Computed values

ScInS2 in R-3m, n-type carriers by r2SCAN + spin-orbit coupling (remark: The undoped crystal's own electrons and holes change the coefficient by 10 μV/K or more up to 10¹⁸ per cm³ at 600 K and up to 10¹⁹ at 900 K, and the second set's often at heavier doping and lower temperature too. Those values, of which some even have their sign reversed, hang on the gap, and on giving electrons and holes the same relaxation time. r2SCAN usually makes a gap too narrow. HSE06 gives these bands a gap of 0.82 eV) -> maximum S²σ/τ at 300 K for abs(S) ≥ 100 μV/K 13 ×10¹⁰ W/(m K² s)
Y2Ge2O7 in C2/m, free holes by r2SCAN + spin-orbit coupling -> peak relaxation-time-normalized power factor at 300 K 13 ×10¹⁰ W/(m K² s), peak relaxation-time-normalized power factor at 600 K 19 ×10¹⁰ W/(m K² s), peak relaxation-time-normalized power factor at 900 K 21 ×10¹⁰ W/(m K² s)
LaAlWO6 in P312, free holes by r2SCAN + spin-orbit coupling -> peak relaxation-time-normalized power factor at 300 K 15 ×10¹⁰ W/(m K² s), peak relaxation-time-normalized power factor at 600 K 28 ×10¹⁰ W/(m K² s), peak relaxation-time-normalized power factor at 900 K 33 ×10¹⁰ W/(m K² s)
Ba(C2H2O4)(C2O4)·2H2O in C2/c, holes by r2SCAN + spin-orbit coupling (remark: The holes are so heavy that they may hop rather than move in bands, which the calculation assumes) -> peak relaxation-time-normalized power factor at 300 K 4.7 ×10¹⁰ W/(m K² s), peak relaxation-time-normalized power factor at 600 K 3.3 ×10¹⁰ W/(m K² s), peak relaxation-time-normalized power factor at 900 K 2.8 ×10¹⁰ W/(m K² s)
CdCN3H6Br3 in C2/c, free holes by r2SCAN + spin-orbit coupling -> peak relaxation-time-normalized power factor at 300 K 17 ×10¹⁰ W/(m K² s), peak relaxation-time-normalized power factor at 600 K 15 ×10¹⁰ W/(m K² s)
Ge3F8 in P2_1/c, free holes by HSE06 + spin-orbit coupling -> peak relaxation-time-normalized power factor at 300 K 8.6 ×10¹⁰ W/(m K² s), peak relaxation-time-normalized power factor at 600 K 16 ×10¹⁰ W/(m K² s), peak relaxation-time-normalized power factor at 900 K 20 ×10¹⁰ W/(m K² s)
SrCaCr2O8 in I-4m2, electrons by r2SCAN + spin-orbit coupling -> peak relaxation-time-normalized power factor at 300 K 4.7 ×10¹⁰ W/(m K² s), peak relaxation-time-normalized power factor at 600 K 12 ×10¹⁰ W/(m K² s), peak relaxation-time-normalized power factor at 900 K 18 ×10¹⁰ W/(m K² s)
rhombohedral BaCN2, free holes by HSE06 + spin-orbit coupling -> peak relaxation-time-normalized power factor at 300 K 19 ×10¹⁰ W/(m K² s), peak relaxation-time-normalized power factor at 600 K 30 ×10¹⁰ W/(m K² s), peak relaxation-time-normalized power factor at 900 K 33 ×10¹⁰ W/(m K² s)
wurtz-stannite Ag2CdSiS4, n-type carriers by r2SCAN + spin-orbit coupling -> peak relaxation-time-normalized power factor at 300 K 1.9 ×10¹⁰ W/(m K² s), peak relaxation-time-normalized power factor at 600 K 5.2 ×10¹⁰ W/(m K² s), peak relaxation-time-normalized power factor at 900 K 9.2 ×10¹⁰ W/(m K² s)
YAg3S3 in R-3, n-type carriers by r2SCAN + spin-orbit coupling -> peak relaxation-time-normalized power factor at 300 K 11 ×10¹⁰ W/(m K² s), peak relaxation-time-normalized power factor at 600 K 22 ×10¹⁰ W/(m K² s), peak relaxation-time-normalized power factor at 900 K 31 ×10¹⁰ W/(m K² s)
HfCoP in Pnma, n-type carriers by r2SCAN + spin-orbit coupling (remark: The undoped crystal's own electrons and holes change the coefficient by 10 μV/K or more up to 10²⁰ per cm³ at 300 K, up to 10²¹ at 600 K and up to 10²¹ at 900 K, and the second set's often at heavier doping and lower temperature too. Those values hang on the overlap, and on giving electrons and holes the same relaxation time. r2SCAN can close a real gap. HSE06 gives these bands no gap) -> peak relaxation-time-normalized power factor at 300 K 4.3 ×10¹⁰ W/(m K² s), peak relaxation-time-normalized power factor at 600 K 14 ×10¹⁰ W/(m K² s), peak relaxation-time-normalized power factor at 900 K 18 ×10¹⁰ W/(m K² s)
Mg2ZnP2 in P3m1, n-type carriers by r2SCAN + spin-orbit coupling -> maximum S²σ/τ at 600 K for abs(S) ≥ 100 μV/K 48 ×10¹⁰ W/(m K² s)
MgAs2 in I4_122, free holes by HSE06 + spin-orbit coupling -> maximum S²σ/τ at 300 K for abs(S) ≥ 100 μV/K 2.6 ×10¹⁰ W/(m K² s)
Mg2HgTe3 in Cc, n-type carriers by r2SCAN + spin-orbit coupling -> peak relaxation-time-normalized power factor at 300 K 4.2 ×10¹⁰ W/(m K² s), peak relaxation-time-normalized power factor at 600 K 14 ×10¹⁰ W/(m K² s), peak relaxation-time-normalized power factor at 900 K 24 ×10¹⁰ W/(m K² s)
BiAlTeO6 in P-31c, n-type carriers by r2SCAN + spin-orbit coupling -> maximum S²σ/τ at 300 K for abs(S) ≥ 100 μV/K 2.8 ×10¹⁰ W/(m K² s), maximum S²σ/τ at 600 K for abs(S) ≥ 100 μV/K 17 ×10¹⁰ W/(m K² s)
BaYGaS4 in P2_1/m, n-type carriers by r2SCAN + spin-orbit coupling -> peak relaxation-time-normalized power factor at 300 K 3.5 ×10¹⁰ W/(m K² s), peak relaxation-time-normalized power factor at 600 K 9.3 ×10¹⁰ W/(m K² s), peak relaxation-time-normalized power factor at 900 K 16 ×10¹⁰ W/(m K² s)